Computed values

Calculations on P63mc CdS(11-20) on P2/c GdTaO4(11-1) with r2SCAN+rVV10 yield a work of separation of 0.57 J/m², a shortest distance across of 2.30 Å and an interface dipole of 0.36 eV.

Calculations on Zn substituting for Mg in MgNH (P6/m) (site 6k at 0.13 0.72 0.5) with r2SCAN with HSE06 band edges yield a unpaired electrons (charge +1) of 1 and a unpaired electrons (charge 0) of 0.00.